A F(Se) center in cubic ordered Mg0.75Hg0.25Se [P-43m] was studied in r2SCAN+rVV10 with HSE06 band edges, where its zero phonon line (hole capture at charge -1) equals 1.36 eV, its relaxation energy (hole capture at charge -1) equals 0.73 eV, its mean phonon energy (hole capture at charge -1) equals 18 meV, its classical barrier to nonradiative capture (hole capture at charge -1) equals 0.13 eV, its emission peak if radiative (hole capture at charge -1) equals 0.63 eV and its emission width at 300 K (hole capture at charge -1) equals 0.47 eV. triclinic Fe4Ni7Ir [P-1] was studied in DFT (r2SCAN), where its resistivity times mean free path along worst axis equals 15.0 ×10⁻¹⁶ Ω m² and its spin polarisation of current equals 69 %. Within r2SCAN+U, triclinic Co2GeF8 [P-1] is found to have a bulk over shear modulus of 2.60, a longitudinal sound speed of 5.16 km/s, a transverse sound speed of 2.60 km/s, a mean sound speed of 2.92 km/s, a Debye temperature of 384 K and a minimum lattice thermal conductivity of 1.1 W/(m K). Within Boltzmann equation in PET-OMat, on a structure that the potential relaxed and DFT didn't, Ba2CaLaMg2TaWN8 [P21] (temperature: 300) is found to have a share of the lattice thermal conductivity that is tunnelling between modes at 300 K by the Boltzmann equation in a learned potential of 16.94 %, a share of the heat-carrying phonons' scattering that is by four-phonon collisions at 300 K by the Boltzmann equation in a learned potential of 6.7 %, a free path beyond which half of the heat is carried at 300 K by the Boltzmann equation in a learned potential of 21.0 nm, a lattice thermal conductivity along a at 300 K by the Boltzmann equation in a learned potential of 1.65 W/(m K), a lattice thermal conductivity along b at 300 K by the Boltzmann equation in a learned potential of 2.94 W/(m K) and a lattice thermal conductivity along c at 300 K by the Boltzmann equation in a learned potential of 2.42 W/(m K). Measurements on unstrained CoPd (phase not stated) find a saturation moment per atom of 1.16 μB. Within WC, CoPd [Pm-3m] (on the lattice of CoNi) is found to have a net magnetic moment of 0.90 μB/atom. Within DFT (r2SCAN), monoclinic Ir2O3F [C2/m] (remark: the magnetic order is undecided) is found to have a largest atomic moment of 0.16 μB, a magnetisation of 0.04 T, a size of the spin polarisation at Fermi level of 3 % and a lead of parallel spins over the best other order of 0.0 meV per magnetic atom. Within PBEsol+D3, rhombohedral Li2MgZnH6 [R3] (at 12 GPa) is found to have a volume of 7.0 Å³/atom. Within hybrid DFT (HSE06), Pr on Cu's site in Cu6Zn3As4S12 [R3] (site 9b at 0.05 0.17 0.68) (remark: further charges may be stable; 4f levels left out) is found to have a transition level above valence band (+2/0) of 0.27 eV and a transition level below conduction band (+2/0) of 1.36 eV. monoclinic Cu2HgSiSeS3 [Cm] was studied in DFT (r2SCAN), where its energy of the cheapest swap of two unlike atoms equals 0.37 eV. Within HLE17, trigonal ordered In0.5Al0.5Sb [P3m1] is found to have a theoretical band gap of 0.38 eV. Within DFT-PBEsol, Ba2ZrSnO6 [Fm-3m] (at 3 GPa) is found to have a volume of 14.0 Å³/atom. triclinic SrVO3 [P-1] was studied in r2SCAN+U, where its highest phonon frequency equals 881 cm-1, its highest longitudinal phonon frequency at gamma equals 881 cm-1, its mean phonon frequency equals 346 cm-1, its Debye temperature of the mean phonon frequency equals 664 K, its widest phonon gap equals 50 cm-1 and its zero point energy equals 64.3 meV/atom. Within r2SCAN+rVV10, tetragonal Nd2Bi [I4/mmm] (remark: metallic, and in good metals electrons carry most of the heat) is found to have a bulk over shear modulus of 1.78, a longitudinal sound speed of 3.43 km/s, a transverse sound speed of 1.94 km/s, a mean sound speed of 2.16 km/s, a Debye temperature of 203 K and a minimum lattice thermal conductivity of 0.41 W/(m K). Within DFT (r2SCAN), La2ScPt4Zn3 [P-4m2] is found to have a states at Fermi level with spin-orbit coupling of 0.49 per eV per atom and a cohesive energy with spin-orbit coupling of 4.60 eV/atom. TlTaSBr4 [C2] was studied in r2SCAN+rVV10, where its volume equals 29.4 Å³/atom. Within r2SCAN + SOC, electron carriers in orthorhombic In5As3Se3 [Pmm2] (remark: The undoped crystal's own electrons and holes change the coefficient by 10 μV/K or more up to 10¹⁸ per cm³ at 600 K and up to 10¹⁸ at 900 K, and the second set's often at heavier doping and lower temperature too. Those values hang on the gap, and on giving electrons and holes the same relaxation time. r2SCAN usually makes a gap too narrow. HSE06 gives these bands a gap of 0.85 eV) is found to have a highest power factor over relaxation time (300 K) of 1.1 ×10¹⁰ W/(m K² s), a highest power factor over relaxation time (600 K) of 2.9 ×10¹⁰ W/(m K² s) and a highest power factor over relaxation time (900 K) of 5.4 ×10¹⁰ W/(m K² s). monoclinic Sn2P5O15 [Pc] was studied in r2SCAN shifted to the HSE06 gap, where its theoretical onset above band gap equals 0.00 eV, its onset of direct absorption at 10 per μm equals 5.61 eV, its direct absorption at 589 nm equals 0.00 per μm and its efficiency of an ideal solar cell 0.5 μm thick by direct absorption equals 12.8 %. Within OFR2, tetragonal Ti2CrN3 [I4/mmm] is found to have a formation energy of -1.57 eV/atom. Within DFT (r2SCAN), TlSbO4 [Cmmm] is found to have a field gradient Vzz (Tl) of 19.9 ×10²¹ V/m², a field gradient's asymmetry (Tl) of 0.11, a field gradient Vzz (Sb) of 12.6 ×10²¹ V/m², a field gradient's asymmetry (Sb) of 0.60, a quadrupole coupling size (Sb) of 165 MHz and a highest NQR line (Sb) of 46.6 MHz. Within r2SCAN+rVV10, orthorhombic Pd2S3 [Pmmn] is found to have a volume of 21.2 Å³/atom. Within r2SCAN+U, YCrWO6 [P-31c] is found to have a field gradient Vzz (Y) of -2.24 ×10²¹ V/m², a field gradient's asymmetry (Y) of 0.00, a field gradient Vzz (Cr) of -0.144 ×10²¹ V/m², a field gradient's asymmetry (Cr) of 0.00, a quadrupole coupling size (Cr) of 0.523 MHz and a highest NQR line (Cr) of 0.261 MHz. Within HSEsol, the (100) face of monoclinic Ca3HfZr2N6 [C2/m] (21.1 Å film) is found to have a theoretical smallest direct gap of 1.383 eV. Within DFT (r2SCAN), trigonal Ta3CrAl2C2 [P3m1] is found to have an absorption of a small sphere in water (400 to 700 nm) of 13 μm²/μm³ and an absorption of a small sphere in water (700 to 1350 nm) of 5.0 μm²/μm³. PrRhI [P4/nmm] was studied in r2SCAN+D4, where its volume equals 29.2 Å³/atom. triclinic MgMo3S4 [P-1] was studied in r2SCAN + SOC (remark: The undoped crystal's own electrons and holes change the coefficient by 10 μV/K or more up to 10¹⁸ per cm³ at 900 K, and the second set's often at heavier doping and lower temperature too. Those values hang on the gap, and on giving electrons and holes the same relaxation time. r2SCAN usually makes a gap too narrow. HSE06 gives these bands a gap of 1.89 eV), where its undoped Seebeck coefficient with scattering by density of states (900 K) equals -392 μV/K. Fr2Ti2O5 [C2/m] was studied in r2SCAN+U, where its rms displacement at 298 K (O, a) equals 0.102 Å, its rms displacement at 298 K (O, b) equals 0.102 Å and its rms displacement at 298 K (O, c) equals 0.120 Å. orthorhombic PbTi2O5 [Pmmn] was studied in WC (remark: doubtful: it includes the strain energy of another functional's geometry), where its formation energy equals -2.72 eV/atom. Within r2SCAN with HSE06 band edges, a Dy(Sr) center in rhombohedral Sr7Zr(BO3)6 [R-3] (site 3a at 0 0 0, in the growth that favours it most) (remark: further charges may be stable) is found to have a formation energy with Fermi level in mid gap of -0.73 eV. rhombohedral Zr3Al4C6 [R-3m] was studied in HSE06 + SOC, where its undoped conductivity over relaxation time (a, 300 K) equals 190 ×10¹⁸ per Ω m s, its undoped conductivity over relaxation time (a, 600 K) equals 190 ×10¹⁸ per Ω m s, its undoped conductivity over relaxation time (a, 900 K) equals 190 ×10¹⁸ per Ω m s, its undoped conductivity over relaxation time (c, 300 K) equals 15 ×10¹⁸ per Ω m s, its undoped conductivity over relaxation time (c, 600 K) equals 16 ×10¹⁸ per Ω m s and its undoped conductivity over relaxation time (c, 900 K) equals 17 ×10¹⁸ per Ω m s. Within hybrid DFT (HSE06), Mg3WO6 [R-3] is found to have a theoretical band gap of 4.83 eV. YGaO3 [C2/c] was studied in hybrid DFT (HSE06), where its electronic permittivity equals 3.42, its refractive index equals 1.85, its birefringence equals 0.061, its reflectance below the gap equals 0.089 and its electronic polarisability equals 7.10 Å³ per formula unit. As measured, Dy (P63/mmc) has a = 3.57, c = 5.64 Å (hcp). Within MS2, alpha-dysprosium is found to have a lattice constant a of 3.562 Å and a lattice constant c of 5.541 Å.